Q: What does r2SCAN give for Ag2F8RhSr in I-4m2, no. 119?
A: The spin polarisation in the vicinity of the Fermi level is 88.23 % and the largest single-site spin moment (m_max) is 0.997 μ_B.

Task: estimate the WC result for Fe3Pt2Pd5 in P4/mmm.
Answer: spin polarisation in the vicinity of the Fermi level -37.54 % and largest single-site spin moment (m_max) 3.121 μ_B

Task: estimate the r2SCAN result for Co3Mo2Ru in R-3m, no. 166.
Answer: spin polarisation in the vicinity of the Fermi level -19.26 % and largest single-site spin moment (m_max) 1.709 μ_B

Q: What does MS-B86bl give for a neutral Co-on-Ni antisite (site 1 of 4) in Co3Ni4Al7 in Pm (28-atom cell)?
A: The spin polarisation in the vicinity of the Fermi level is 12.01 %, the total magnetic moment per cell is 5.637 μ_B and the largest single-site spin moment (m_max) is 0.924 μ_B.

Q: What does r2SCAN give for the (110) surface of Co2Si in Pnma (5.8 Å film)?
A: The spin polarisation in the vicinity of the Fermi level is -25.06 % and the largest single-site spin moment (m_max) is 1.640 μ_B.

Q: What does HSE06 give for Co3NiPd2Pt2 in I-4m2, no. 119?
A: The spin polarisation in the vicinity of the Fermi level is -45.28 % and the largest single-site spin moment (m_max) is 2.459 μ_B.

Q: What does PBEsol give for a neutral Ag-on-Ce antisite in CeAgAs2 in P4/nmm (32-atom cell)?
A: The spin polarisation in the vicinity of the Fermi level is 4.60 %, the total magnetic moment per cell is 0.324 μ_B and the largest single-site spin moment (m_max) is 0.089 μ_B.

Q: What does r2SCAN give for Pb substituting for Ge in Heusler FeCo2Ge in Fm-3m (25% Pb) (remark: doubtful)?
A: The spin polarisation in the vicinity of the Fermi level is 1.41 %.